According to HSE06 hybrid DFT, ScIn2N3 (space group P3m1) has a volume of the unit cell of 90.75 Å³, a number of formula units Z of 1 and a volume per atom of 15.13 Å³.